Calculated properties

PBEsol+SOC run on CoTa₇ [I4/mmm] finished: total spin moment per formula unit = 0.41 μB